Task: estimate the PET-MAD-S 1.6 (machine-learned potential) result for ordered Sc₀.₄Ga₀.₆N (Imm2).
Answer: conventional cell volume (20 atoms) 250.8 Å³

Q: What does r2SCAN+rVV10 give for RbYSe4 (P4/nbm)?
A: The unit cell volume (12 atoms) is 332.8 Å³ and the volume per atom is 27.73 Å³.

Task: estimate the r2SCAN+U result for Co2 O6 Pa1 Tl3 (C2/m).
Answer: unit cell volume (24 atoms) 360.5 Å³ and volume per atom 15.02 Å³

Q: What does DFT-LDA give for ordered CuGa₀.₅Al₀.₅O₂ (P3̄m1)?
A: The unit cell volume (8 atoms) is 81.40 Å³.

Q: What does HISS give for Au4 Ga3 Sb3 (P3m1)?
A: The volume of the unit cell is 219.0 Å³, the number of formula units Z is 1 and the volume per atom is 21.90 Å³.

Task: estimate the GGA-PBEsol result for Ca2SnTe3 (P-3m1).
Answer: unit cell volume 188.7 Å³ and number of atoms in the cell 6

Q: What does PET-OMat-S (machine-learned potential) give for C2 Ge1 Si3 (Cc)?
A: The unit-cell volume is 322.3 Å³ and the number of formula units Z is 4.

Task: estimate the r²SCAN result for chalcopyrite copper indium telluride.
Answer: volume of the unit cell (16 atoms) 484.5 Å³

Q: What does r²SCAN give for Al1 La2 O6 Sc1 (R32)?
A: The conventional cell volume (hexagonal axes) is 727.2 Å³ and the number of atoms in the cell is 60.

Q: What does r²SCAN give for Ag1 Ru1 Y3 (C2/m)?
A: The cell volume (Z = 4) is 491.4 Å³.

Q: What does GGA-PBEsol give for yttrium monoxide (P6₃/mmc)?
A: The unit cell volume is 54.72 Å³ and the number of formula units Z is 2.

Q: What does SevenNet-0 (machine-learned potential) give for La1 N2 (C2/c)?
A: The unit cell volume is 176.1 Å³, the number of formula units Z is 4 and the volume per atom is 14.67 Å³.